r²SCAN gives CsAs$_{4}$N$_{3}$O$_{6}$ (space group P6/mmm) a unit cell volume of 246.5 Å³, a number of formula units Z of 1 and a volume per atom of 17.61 Å³.